| crystal | space group | theory | mass per unit volume [g/cm³] | decomposition energy ΔEd (compound minus competing phases) [meV per atom] | E_coh [eV/atom] | DOS at the Fermi level [per eV per atom] |
|---|---|---|---|---|---|---|
| Be4Mn2C3 | P-3m1 | r2SCAN+rVV10 | 4.04 | 103 | 5.20 | 0.18 |